| Compound | Symmetry | Case | Method | Result |
|---|---|---|---|---|
| Sr3In2P4 | Pnnm | In on P's site, site 4g at 0.25 0.83 0 | r²SCAN+rVV10 with HSE06 band edges | ε(2+/+) − E_v 0.01 eV; E_c − ε(2+/+) 1.32 eV; ε(+/0) − E_v 0.40 eV; E_c − ε(+/0) 0.93 eV; ε(0/−) − E_v 0.73 eV; E_c − ε(0/−) 0.60 eV |
| Zn₂SnGeN₄ | I4̄, #82 | - | r2SCAN meta-GGA | high-frequency dielectric constant 6.43; ionic part of the relative permittivity 4.87; real part of the refractive index 2.54; n_max − n_min 0.019; R (below E_g) 0.189; electronic contribution to the polarizability 15.2 Å³ per formula unit |